Computed values

## YHTe [P-6m2], temperature: 300, bands: hse06, carriers: holes, doping: 19
derived from HSE06 and from r²SCAN's bands fitted to HSE06's (with spin-orbit coupling) results
calculated band gap with spin-orbit coupling: 2.11 eV

## Mg3CrN4 [Pmn21]
HSE results
calculated least direct gap: 3.06 eV